First-principles data

Formula & Symmetry & Functional & Result \\
\hline
Ba2MgAu4Sn3 & P-4m2 & DFT-r2SCAN & cell volume 259.0 Å³; number of atoms in the cell 10 \\
TaAuZn2 & Cmmm & r²SCAN+rVV10 & cell volume 124.0 Å³; number of formula units Z 2; volume per atom 15.50 Å³ \\
NiAs-type BiPt & - & DFT-PBEsol & cell volume 90.52 Å³; number of atoms in the cell 4 \\
Na2Ga2SnS6 & I-42d & r²SCAN+rVV10 & cell volume (44 atoms) 1059 Å³ \\
SrAl2Te2Se2 & Pnc2 & DFT-r2SCAN & cell volume (Z = 2) 427.8 Å³ \\
Nb6FeGa2 & P-62m & DFT-r2SCAN & cell volume 150.1 Å³; number of formula units Z 1; volume per atom 16.68 Å³ \\
1T-titanium diselenide & - & PBE+D3(BJ) & cell volume (3 atoms) 61.49 Å³ \\
BeCu2GeS4 & Ama2 & DFT (LDA) & cell volume (Z = 4) 529.9 Å³ \\
KTl & Fd-3m & DFT-r2SCAN & cell volume (Z = 8) 527.8 Å³; volume per atom 32.99 Å³ \\
cuprostibite (dicopper antimonide) & - & PET-OMat-S (machine-learned potential) & cell volume 98.77 Å³; number of atoms in the cell 6; volume per atom 16.46 Å³ \\
Ta2VO6 & P42/mnm & DFT-PBE & cell volume (Z = 2) 211.3 Å³ \\
Ti5In2Al & I4/mmm & r²SCAN+rVV10 & cell volume (16 atoms) 285.3 Å³; volume per atom 17.83 Å³ \\